DFT results

With r²SCAN, we obtain for barium thorate (BaThO3) (space group Pnma) a cell volume V (Z = 4) of 365.6 Å³ and a volume per atom of 18.28 Å³.
With r2SCAN+rVV10, we obtain for Tl2Y2US6 (space group C2/m) a cell volume V (Z = 2) of 618.2 Å³.
With r²SCAN, we obtain for FeSi3 (space group Cmmm) a cell volume V of 214.4 Å³ and a number of formula units Z of 4.
With r²SCAN, we obtain for PtIr3Ge2 (space group P-6m2) a cell volume V (Z = 1) of 87.68 Å³.
Calculations on Zr2SC MAX phase (space group P63/mmc) with PBEsol yield a cell volume V (8 atoms) of 119.8 Å³.
With PBEsol, we obtain for Sc3Pd2Mg3Si (space group P-62m) a cell volume V of 168.9 Å³ and a number of formula units Z of 1.
Calculations on Y2CdMgAs2O2 (space group P-4m2) with SevenNet-0 (machine-learned potential) yield a cell volume V of 152.1 Å³ and a number of formula units Z of 1.
With PET-OMat-S (machine-learned potential), we obtain for Au4PbSiP4 (space group Amm2) a cell volume V of 415.0 Å³ and a number of atoms in the cell of 20.
With PET-OMat-S (machine-learned potential), we obtain for Ti3SiO8 (space group P2/m) a cell volume V of 120.3 Å³, a number of formula units Z of 1 and a volume per atom of 10.03 Å³.
Calculations on Mg4ScCrO7 (space group P63/mmc) with PBE+U yield a cell volume V of 311.2 Å³, a number of atoms in the cell of 26 and a volume per atom of 11.97 Å³.
With PBE+D3(BJ), we obtain for BiLaO3 (space group Pmm2) a cell volume V (Z = 1) of 91.06 Å³ and a volume per atom of 18.21 Å³.
Calculations on zinc-blende gallium nitride (space group F-43m) with PET-OMat-S (machine-learned potential) yield a cell volume V (Z = 4) of 94.06 Å³.
Calculations on Pb3Mg2Se2Te3 (space group R3m) with r²SCAN yield a cell volume V (hexagonal axes, Z = 3) of 875.0 Å³ and a volume per atom of 29.17 Å³.
Calculations on LaNiO2 (space group P4/mmm) with HSE06 (remark: doubtful) yield a cell volume V (4 atoms) of 52.60 Å³.
Calculations on La2HfTe4Se (space group Pnma) with r2SCAN+rVV10 yield a cell volume V of 938.6 Å³, a number of formula units Z of 4 and a volume per atom of 29.33 Å³.
With r2SCAN+D4, we obtain for Zr2Te3I4 (space group Cm) a cell volume V of 682.9 Å³ and a number of atoms in the cell of 18.
Calculations on ZrAu (space group P4/nmm) with r²SCAN yield a cell volume V of 79.71 Å³, a number of atoms in the cell of 4 and a volume per atom of 19.93 Å³.
Calculations on MgTiB4 (space group Immm) with r²SCAN yield a cell volume V of 107.5 Å³ and a number of atoms in the cell of 12.
With PBEsol, we obtain for InGaAl8As4P6 (space group Pm) a cell volume V of 436.8 Å³ and a number of formula units Z of 1.
Calculations on Mo9Se11 (space group P63/m) with r²SCAN yield a cell volume V of 964.8 Å³ and a number of atoms in the cell of 40.
With MACE-MPA-0 (machine-learned potential), we obtain for Mg4Sb2O (space group I4/mmm) a cell volume V of 271.5 Å³ and a number of formula units Z of 2.
Calculations on NbRuMo2 (space group Imm2) with HSE06 yield a cell volume V of 123.6 Å³ and a number of atoms in the cell of 8.
With r²SCAN, we obtain for Sr5CoP4 (space group P1) a cell volume V (80 atoms) of 2339 Å³.
Calculations on TlAuTc2O8 (space group C2/m) with r2SCAN+rVV10 yield a cell volume V of 379.2 Å³, a number of formula units Z of 2 and a volume per atom of 15.80 Å³.